Calculated properties

| formula | space group | functional | 450 nm reflectance [%] | 550 nm reflectance [%] | 633 nm reflectance [%] | 650 nm reflectance [%] |
|---|---|---|---|---|---|---|
| Ba2ZnAl2 | Immm | DFT-r2SCAN | 43 | 45 | 48 | 49 |
| RbKAl2Sn2 | P4mm | DFT-r2SCAN | 45 | 55 | 48 | 46 |
| LaIr3Al2 | P6/mmm | DFT-r2SCAN | 54 | 58 | 58 | 58 |
| MgRhZn2 | I4/mmm | DFT-r2SCAN | 44 | 42 | 55 | 57 |
| Cu8Ge3 | C2/m | DFT-r2SCAN | 57 | 67 | 74 | 75 |
| HfRhZn2 | Pmmn | DFT-r2SCAN | 53 | 53 | 52 | 52 |
| TiPdGe | Pnma | DFT-r2SCAN | 52 | 53 | 56 | 56 |
| Ni8GaSi2 | C2/m | DFT-r2SCAN | 48 | 57 | 61 | 62 |